Simulation summary

[r2SCAN meta-GGA] Ca2Ag3Al5 (P-4m2): absorption cross section per particle volume (C_abs/V) for a small sphere immersed in water, 400 to 700 nm = 14 μm²/μm³, absorption cross section per particle volume (C_abs/V) for a small sphere immersed in water, 700 to 1350 nm = 6.2 μm²/μm³
[r2SCAN meta-GGA] LaScMgGe2 (#119): absorption cross section per particle volume (C_abs/V) for a small sphere immersed in water, 400 to 700 nm = 15 μm²/μm³, absorption cross section per particle volume (C_abs/V) for a small sphere immersed in water, 700 to 1350 nm = 4.5 μm²/μm³
[r2SCAN meta-GGA] Hf2Rh5Ge (#55): absorption cross section per particle volume (C_abs/V) for a small sphere immersed in water, 400 to 700 nm = 8.9 μm²/μm³, absorption cross section per particle volume (C_abs/V) for a small sphere immersed in water, 700 to 1350 nm = 3.6 μm²/μm³
[r2SCAN meta-GGA] Mg5PdAg4 (#123): absorption cross section per particle volume (C_abs/V) for a small sphere immersed in water, 400 to 700 nm = 17 μm²/μm³, absorption cross section per particle volume (C_abs/V) for a small sphere immersed in water, 700 to 1350 nm = 2.1 μm²/μm³
[r2SCAN meta-GGA] Hf2Nb2C3 (#12): absorption cross section per particle volume (C_abs/V) for a small sphere immersed in water, 400 to 700 nm = 13 μm²/μm³, absorption cross section per particle volume (C_abs/V) for a small sphere immersed in water, 700 to 1350 nm = 5.6 μm²/μm³
[r2SCAN meta-GGA] Ti2Ni3Zn2 (R-3m): absorption cross section per particle volume (C_abs/V) for a small sphere immersed in water, 400 to 700 nm = 12 μm²/μm³, absorption cross section per particle volume (C_abs/V) for a small sphere immersed in water, 700 to 1350 nm = 4.8 μm²/μm³
[r2SCAN meta-GGA] SrAu4Al8Si (#139): absorption cross section per particle volume (C_abs/V) for a small sphere immersed in water, 400 to 700 nm = 18 μm²/μm³, absorption cross section per particle volume (C_abs/V) for a small sphere immersed in water, 700 to 1350 nm = 7.0 μm²/μm³
[r2SCAN meta-GGA] Hf3CoNi2 (#123): absorption cross section per particle volume (C_abs/V) for a small sphere immersed in water, 400 to 700 nm = 16 μm²/μm³, absorption cross section per particle volume (C_abs/V) for a small sphere immersed in water, 700 to 1350 nm = 8.4 μm²/μm³
[r2SCAN meta-GGA] Zr3MoAl8 (R3m): absorption cross section per particle volume (C_abs/V) for a small sphere immersed in water, 400 to 700 nm = 11 μm²/μm³, absorption cross section per particle volume (C_abs/V) for a small sphere immersed in water, 700 to 1350 nm = 5.0 μm²/μm³
[r2SCAN meta-GGA] Au4Zn3 (#148): absorption cross section per particle volume (C_abs/V) for a small sphere immersed in water, 400 to 700 nm = 20 μm²/μm³, absorption cross section per particle volume (C_abs/V) for a small sphere immersed in water, 700 to 1350 nm = 1.1 μm²/μm³
[r2SCAN meta-GGA] TiFe6Ge (#123): absorption cross section per particle volume (C_abs/V) for a small sphere immersed in water, 400 to 700 nm = 13 μm²/μm³, absorption cross section per particle volume (C_abs/V) for a small sphere immersed in water, 700 to 1350 nm = 4.8 μm²/μm³
[r2SCAN meta-GGA] Mg3Ag2Zn2Ga4 (#164): absorption cross section per particle volume (C_abs/V) for a small sphere immersed in water, 400 to 700 nm = 10 μm²/μm³, absorption cross section per particle volume (C_abs/V) for a small sphere immersed in water, 700 to 1350 nm = 4.0 μm²/μm³
[r2SCAN meta-GGA] Nb4NiAs (#124): absorption cross section per particle volume (C_abs/V) for a small sphere immersed in water, 400 to 700 nm = 11 μm²/μm³, absorption cross section per particle volume (C_abs/V) for a small sphere immersed in water, 700 to 1350 nm = 3.1 μm²/μm³
[r2SCAN meta-GGA] Ca2Rh5Ga4 (#69): absorption cross section per particle volume (C_abs/V) for a small sphere immersed in water, 400 to 700 nm = 22 μm²/μm³, absorption cross section per particle volume (C_abs/V) for a small sphere immersed in water, 700 to 1350 nm = 4.9 μm²/μm³
[r2SCAN+rVV10] Cs3PbBi2 (#72): absorption cross section per particle volume (C_abs/V) for a small sphere immersed in water, 400 to 700 nm = 16 μm²/μm³, absorption cross section per particle volume (C_abs/V) for a small sphere immersed in water, 700 to 1350 nm = 5.3 μm²/μm³
[r2SCAN meta-GGA] ScZr3C2S2 (#156): absorption cross section per particle volume (C_abs/V) for a small sphere immersed in water, 400 to 700 nm = 18 μm²/μm³, absorption cross section per particle volume (C_abs/V) for a small sphere immersed in water, 700 to 1350 nm = 6.9 μm²/μm³
[r2SCAN meta-GGA] Hf3Pd12Cu (P4/mmm): absorption cross section per particle volume (C_abs/V) for a small sphere immersed in water, 400 to 700 nm = 8.6 μm²/μm³, absorption cross section per particle volume (C_abs/V) for a small sphere immersed in water, 700 to 1350 nm = 4.0 μm²/μm³
[r2SCAN meta-GGA] Y2Pd4Al3 (#64): absorption cross section per particle volume (C_abs/V) for a small sphere immersed in water, 400 to 700 nm = 22 μm²/μm³, absorption cross section per particle volume (C_abs/V) for a small sphere immersed in water, 700 to 1350 nm = 5.5 μm²/μm³
[r2SCAN meta-GGA] Nd2Ni12P7 (P-6): absorption cross section per particle volume (C_abs/V) for a small sphere immersed in water, 400 to 700 nm = 18 μm²/μm³, absorption cross section per particle volume (C_abs/V) for a small sphere immersed in water, 700 to 1350 nm = 6.3 μm²/μm³
[r2SCAN meta-GGA] Ti2IrZn (#123): absorption cross section per particle volume (C_abs/V) for a small sphere immersed in water, 400 to 700 nm = 15 μm²/μm³, absorption cross section per particle volume (C_abs/V) for a small sphere immersed in water, 700 to 1350 nm = 4.0 μm²/μm³
[r2SCAN meta-GGA] V4Cr2Ga (#166): absorption cross section per particle volume (C_abs/V) for a small sphere immersed in water, 400 to 700 nm = 8.9 μm²/μm³, absorption cross section per particle volume (C_abs/V) for a small sphere immersed in water, 700 to 1350 nm = 4.0 μm²/μm³
[r2SCAN meta-GGA] ordered Ba0.5Ca0.5Pt (#187): absorption cross section per particle volume (C_abs/V) for a small sphere immersed in water, 400 to 700 nm = 16 μm²/μm³, absorption cross section per particle volume (C_abs/V) for a small sphere immersed in water, 700 to 1350 nm = 8.3 μm²/μm³
[r2SCAN meta-GGA] Sr2Pd4Ga3Bi (#115): absorption cross section per particle volume (C_abs/V) for a small sphere immersed in water, 400 to 700 nm = 34 μm²/μm³, absorption cross section per particle volume (C_abs/V) for a small sphere immersed in water, 700 to 1350 nm = 3.7 μm²/μm³
[r2SCAN meta-GGA] CaMg3Ge2 (#12): absorption cross section per particle volume (C_abs/V) for a small sphere immersed in water, 400 to 700 nm = 10 μm²/μm³, absorption cross section per particle volume (C_abs/V) for a small sphere immersed in water, 700 to 1350 nm = 3.1 μm²/μm³
[r2SCAN meta-GGA] ScTa2NbC4 (#10): absorption cross section per particle volume (C_abs/V) for a small sphere immersed in water, 400 to 700 nm = 14 μm²/μm³, absorption cross section per particle volume (C_abs/V) for a small sphere immersed in water, 700 to 1350 nm = 11 μm²/μm³
[r2SCAN+rVV10] NpSb (#123): absorption cross section per particle volume (C_abs/V) for a small sphere immersed in water, 400 to 700 nm = 14 μm²/μm³, absorption cross section per particle volume (C_abs/V) for a small sphere immersed in water, 700 to 1350 nm = 6.5 μm²/μm³
[r2SCAN meta-GGA] Mn2CuGa4 (#139): absorption cross section per particle volume (C_abs/V) for a small sphere immersed in water, 400 to 700 nm = 18 μm²/μm³, absorption cross section per particle volume (C_abs/V) for a small sphere immersed in water, 700 to 1350 nm = 6.5 μm²/μm³
[r2SCAN meta-GGA] BaRh3In2 (#191): absorption cross section per particle volume (C_abs/V) for a small sphere immersed in water, 400 to 700 nm = 25 μm²/μm³, absorption cross section per particle volume (C_abs/V) for a small sphere immersed in water, 700 to 1350 nm = 6.9 μm²/μm³
[r2SCAN meta-GGA] ScTiRu2 (#123): absorption cross section per particle volume (C_abs/V) for a small sphere immersed in water, 400 to 700 nm = 9.0 μm²/μm³, absorption cross section per particle volume (C_abs/V) for a small sphere immersed in water, 700 to 1350 nm = 6.1 μm²/μm³
[r2SCAN meta-GGA] Hf3Pd4Zn4 (#71): absorption cross section per particle volume (C_abs/V) for a small sphere immersed in water, 400 to 700 nm = 19 μm²/μm³, absorption cross section per particle volume (C_abs/V) for a small sphere immersed in water, 700 to 1350 nm = 5.0 μm²/μm³
[r2SCAN meta-GGA] Ca3Au4Sn (#166): absorption cross section per particle volume (C_abs/V) for a small sphere immersed in water, 400 to 700 nm = 21 μm²/μm³, absorption cross section per particle volume (C_abs/V) for a small sphere immersed in water, 700 to 1350 nm = 4.4 μm²/μm³
[r2SCAN meta-GGA] CaScMgPt2 (#119): absorption cross section per particle volume (C_abs/V) for a small sphere immersed in water, 400 to 700 nm = 20 μm²/μm³, absorption cross section per particle volume (C_abs/V) for a small sphere immersed in water, 700 to 1350 nm = 8.3 μm²/μm³